DFT results

compound; symmetry; system; method; remark; magnetic moment [μB/atom]
F₆MnNi (112̄0); R3̄, #148; 7.4 Å film; r2SCAN+rVV10; -; 0.65
Sc5MgSi; Pbcm; -; r2SCAN; the magnetic order is undecided; 0.09
Ge₂Se₇W; P2, #3; -; r2SCAN; -; 0.00
stannite-type Cu₂FeSe₄Sn; -; -; r2SCAN; -; 0.00
BaFe₂Se₄; I4/m, #87; -; r2SCAN; not the ground state; 0.86
Cl₆Li₃Mn; P2₁/c, #14; -; r2SCAN+U; -; 0.00
Al₂GaLa₅; I4/mcm, #140; -; r2SCAN; -; 0.01
Pd₂Sc₃Y₂; C2/m, #12; -; r2SCAN; -; 0.33
Bi₂FeTe₅Zn; P2/m, #10; -; r2SCAN+rVV10; -; 0.00
In7AlAs8; F-43m; -; r2SCAN; -; 0.00
AcF₈Hg₂; I422, #97; -; r2SCAN; -; 0.09
B₂Mn₂Rh; Cmmm, #65; +4.5% shear strain between [010] and [001]; HSE12s; -; 1.72